First-principles data

Q: What does N12 give for Pb₂SnMg₂Se₅ (I4mm)?
A: The unit cell volume (Z = 2) is 512.3 Å³.

Q: What does revPBE+D3 give for hafnium indium carbide MAX phase (P6₃/mmc)?
A: The unit cell volume (8 atoms) is 137.8 Å³.

Task: estimate the DFT-r2SCAN result for LiC₃O₃N₃H₃Cl (R3m).
Answer: unit cell volume (hexagonal axes, 42 atoms) 489.7 Å³ and volume per atom 11.66 Å³

Task: estimate the PET-OMat-S (machine-learned potential) result for GeSiCSn (P3m1).
Answer: unit cell volume (4 atoms) 75.93 Å³

Task: estimate the DFT-r2SCAN result for Nb₂Ru₃Ge₂ (R3m).
Answer: unit cell volume (hexagonal axes) 333.3 Å³ and number of formula units Z 3

Q: What does DFT-PBEsol give for Li6CSe (P-6m2) (remark: doubtful)?
A: The unit cell volume (Z = 1) is 103.9 Å³.

Task: estimate the DFT-PBEsol result for ilmenite cadmium metastannate.
Answer: unit cell volume (hexagonal axes) 391.8 Å³ and number of formula units Z 6

Task: estimate the DFT-r2SCAN result for tychite (Na₆Mg₂(CO₃)₄(SO₄)).
Answer: unit cell volume 2654 Å³ and number of atoms in the cell 232

Q: What does MACE-MPA-0 (machine-learned potential) give for HfCr₂N₃ (I4/mmm)?
A: The unit cell volume is 121.8 Å³ and the number of atoms in the cell is 12.

Q: What does r2SCAN+rVV10 give for Ga₂GeTe₄ (P2₁/m)?
A: The unit cell volume is 851.2 Å³ and the number of formula units Z is 4.

Task: estimate the RPBE result for Pt (Fm-3m).
Answer: unit cell volume (4 atoms) 63.83 Å³ and volume per atom 15.96 Å³

Q: What does SevenNet-l3i5 (machine-learned potential) give for BaTi₃O₆ (R32)?
A: The unit cell volume (hexagonal axes, Z = 3) is 364.4 Å³.

Q: What does BEEF-vdW give for CuInOTe (P4/nmm)?
A: The unit cell volume (Z = 2) is 157.1 Å³.

Task: estimate the DFT-PBEsol result for Ba₂Zn₂GeSn (P6̄m2).
Answer: unit cell volume 171.7 Å³ and number of formula units Z 1

Q: What does DFT-r2SCAN give for Mn2P (P4/nmm)?
A: The unit cell volume (6 atoms) is 76.44 Å³ and the volume per atom is 12.74 Å³.

Task: estimate the DFT-r2SCAN result for delta′-Ti2N (I41/amd).
Answer: unit cell volume 150.9 Å³ and number of formula units Z 4